Within PBE, IrSbS [Pmn21] is found to have a volume of the unit cell (Z = 2) of 119.4 Å³ and a volume per atom of 19.90 Å³. Within SG4, Nb3CoNi2Si3 [P3m1] is found to have a volume of the unit cell (Z = 1) of 134.1 Å³. Within r2SCAN, ZnMn2Se4 [Fd-3m] is found to have a unit cell volume of 1210 Å³ and a number of formula units Z of 8. Within PBEsol, LaAuIn5 [P4/mmm] is found to have a unit-cell volume of 173.8 Å³ and a number of atoms in the cell of 7. Within r2SCAN, half-Heusler TmNiSb is found to have a cell volume V of 243.8 Å³, a number of formula units Z of 4 and a volume per atom of 20.32 Å³. Cs2RbBiTe3 [Pnma] was studied in r2SCAN+rVV10, where its volume of the unit cell equals 1393 Å³, its number of atoms in the cell equals 28 and its volume per atom equals 49.76 Å³. Within PBE, TaNb2N3 [Amm2] is found to have a conventional cell volume of 131.3 Å³ and a number of atoms in the cell of 12. Within r2SCAN, Li2As7Te12 [C2/m] is found to have a cell volume of 1164 Å³ and a number of formula units Z of 2. Within MACE-MPA-0 (machine-learned potential), MgZn3O4 [Pm] is found to have a cell volume V of 98.69 Å³, a number of formula units Z of 1 and a volume per atom of 12.34 Å³. Within HSE03, PtNi2 [Cmcm] is found to have a cell volume V (Z = 4) of 154.5 Å³ and a volume per atom of 12.88 Å³. TiWAl10 [P312] was studied in MACE-MPA-0 (machine-learned potential), where its unit cell volume (Z = 1) equals 185.0 Å³. Within r2SCAN, Mn2FeSbO6 [R3] is found to have a unit-cell volume (hexagonal axes, Z = 3) of 336.6 Å³ and a volume per atom of 11.22 Å³. Sn6PAs3 [R-3m] was studied in r2SCAN, where its unit cell volume (hexagonal axes) equals 902.8 Å³ and its number of atoms in the cell equals 30. Within r2SCAN, LuNiB4 [Pbam] is found to have a volume of the unit cell (24 atoms) of 220.6 Å³ and a volume per atom of 9.190 Å³. Within optB86b-vdW, Hf2ZrCN2 [P3m1] is found to have a cell volume (Z = 1) of 72.06 Å³. beryllium selenide (BeSe) [P-3m1] was studied in SCAN+rVV10, where its cell volume equals 73.88 Å³ and its number of atoms in the cell equals 4. C10H16Cl4CuN2 [P1] was studied in r2SCAN+rVV10, where its cell volume V equals 715.4 Å³ and its number of formula units Z equals 2. Within HSE06, CoAg7 [Fm-3m] (remark: not the ground state) is found to have a cell volume of 551.1 Å³ and a number of formula units Z of 4. Within PBE, RbKH2 [R-3m] is found to have a volume of the conventional unit cell (hexagonal axes) of 300.7 Å³, a number of formula units Z of 3 and a volume per atom of 25.06 Å³. Fe2Cu3Ge [P63/mmc] was studied in PBEsol, where its volume of the conventional unit cell (12 atoms) equals 146.3 Å³. Within r2SCAN, Sr4As2S [I-42d] is found to have a volume of the unit cell of 821.0 Å³, a number of atoms in the cell of 28 and a volume per atom of 29.32 Å³. dhcp aluminum was studied in CHGNet 0.3.0 (machine-learned potential), where its volume of the unit cell equals 66.34 Å³ and its number of atoms in the cell equals 4. Within r2SCAN, BaZn(BO3)F [P-6] is found to have a unit cell volume of 95.27 Å³, a number of atoms in the cell of 7 and a volume per atom of 13.61 Å³. Within r2SCAN, SrAl2Ge2 [P-3m1] is found to have a volume of the conventional unit cell of 115.5 Å³ and a number of atoms in the cell of 5.